Computed values

Task: estimate the r2SCAN+U result for ZrTiO3 (P2_12_12_1).
Answer: total spin moment per formula unit 0.5 μB

Task: estimate the r²SCAN result for CaZnGe (P-6m2).
Answer: total spin moment per formula unit 0.00 μB